Simulation summary

non-crystalline (Hf0.72Si0.28)O2 by r²SCAN+rVV10 (remark: a learned potential made the glass; this method failed its lab check; its conductivities tend to be low) => Allen–Feldman thermal conductivity κAF at T = 100 K 0.346 W/mK, Allen–Feldman thermal conductivity κAF at T = 150 K 0.473 W/mK, Allen–Feldman thermal conductivity κAF at T = 200 K 0.569 W/mK, Allen–Feldman thermal conductivity κAF at T = 250 K 0.640 W/mK, Allen–Feldman thermal conductivity κAF at T = 400 K 0.761 W/mK, Allen–Feldman thermal conductivity κAF at T = 500 K 0.801 W/mK
SnAl2ZnN4 in I-42m by optPBE-vdW => Debye characteristic temperature from elastic data 606.1 K
PbAu4Ca5 in P4/mmm by LAK (remark: doubtful: it includes the strain energy of another functional's geometry) => E_form -0.78 eV/atom
Cu3AsS4 in P-43m, (111) surface plane by r2SCAN => r2SCAN E_ads(NH3, molecular) -0.24 eV